Compound & Space group & Method & μ$_{n}$ computed using full matrix elements [cm²/Vs] \\
\hline
tetragonal silver cadmium aluminum telluride (AgCd$_{2}$AlTe$_{4}$) & I$\bar{4}$2m & full matrix elements in PBEsol, on HSE06's bands & 1000 \\